First-principles data

tetragonal CuNi₂Y₃ (P4/mmm) by DFT (PBEsol) → cell volume V 114.2 Å³, number of atoms in the cell 6
tetragonal NiAu₂Fe (P4/mmm) by DFT (PBEsol) (remark: not the ground state) → cell volume V 56.50 Å³, number of formula units Z 1, volume per atom 14.12 Å³